Computed values

HSE06 with spin–orbit coupling gives holes in Ag<sub>3</sub>SO<sub>4</sub>F (P-43m) a largest ratio of power factor to scattering time at 300 K of 13 ×10¹⁰ W/(m K² s), a largest ratio of power factor to scattering time at 600 K of 37 ×10¹⁰ W/(m K² s) and a largest ratio of power factor to scattering time at 900 K of 56 ×10¹⁰ W/(m K² s). r2SCAN with spin–orbit coupling gives electrons in SrMgP2O7 (P21/c) a largest ratio of power factor to scattering time at 300 K of 2.9 ×10¹⁰ W/(m K² s), a largest ratio of power factor to scattering time at 600 K of 8.1 ×10¹⁰ W/(m K² s) and a largest ratio of power factor to scattering time at 900 K of 14 ×10¹⁰ W/(m K² s). HSE06 with spin–orbit coupling predicts that electrons in the conduction band of KLiBeF<sub>4</sub> (potassium lithium beryllium fluoride) (P6<sub>3</sub>) has a largest ratio of power factor to scattering time at 300 K of 3.4 ×10¹⁰ W/(m K² s), a largest ratio of power factor to scattering time at 600 K of 9.6 ×10¹⁰ W/(m K² s) and a largest ratio of power factor to scattering time at 900 K of 17 ×10¹⁰ W/(m K² s). r2SCAN with spin–orbit coupling predicts that electrons in the conduction band of RuSi<sub>4</sub>P<sub>4</sub> (P1) has a maximum power factor per unit relaxation time (PF/τ) for Seebeck magnitudes ≥ 100 μV/K at 300 K of 12 ×10¹⁰ W/(m K² s). HSE06 with spin–orbit coupling gives electrons in the conduction band of SrAl<sub>2</sub>Si<sub>2</sub> (strontium aluminum silicide) (P-3m1) a largest ratio of power factor to scattering time at 300 K of 12 ×10¹⁰ W/(m K² s), a largest ratio of power factor to scattering time at 600 K of 36 ×10¹⁰ W/(m K² s) and a largest ratio of power factor to scattering time at 900 K of 64 ×10¹⁰ W/(m K² s). r2SCAN with spin–orbit coupling gives electrons in the conduction band of rock salt erbium monobismuthide (remark: The undoped crystal's own electrons and holes change the coefficient by 10 μV/K or more up to 10²¹ per cm³ at 300 K, up to 10²¹ at 600 K and up to 10²¹ at 900 K, and the second set's often at heavier doping and lower temperature too. Those values hang on the overlap, and on giving electrons and holes the same relaxation time. r2SCAN can close a real gap. In the DFT code and without spin-orbit coupling, HSE06 gives these bands no gap) a largest ratio of power factor to scattering time at 300 K of 1.2 ×10¹⁰ W/(m K² s), a largest ratio of power factor to scattering time at 600 K of 4.6 ×10¹⁰ W/(m K² s) and a largest ratio of power factor to scattering time at 900 K of 9.9 ×10¹⁰ W/(m K² s). HSE06 with spin–orbit coupling predicts that holes in AuGeP (C2) has a largest ratio of power factor to scattering time at 300 K of 17 ×10¹⁰ W/(m K² s), a largest ratio of power factor to scattering time at 600 K of 56 ×10¹⁰ W/(m K² s) and a largest ratio of power factor to scattering time at 900 K of 99 ×10¹⁰ W/(m K² s). HSE06 with spin–orbit coupling predicts that holes in alpha-gallium germanium telluride has a largest ratio of power factor to scattering time at 300 K of 2.9 ×10¹⁰ W/(m K² s), a largest ratio of power factor to scattering time at 600 K of 7.8 ×10¹⁰ W/(m K² s) and a largest ratio of power factor to scattering time at 900 K of 14 ×10¹⁰ W/(m K² s).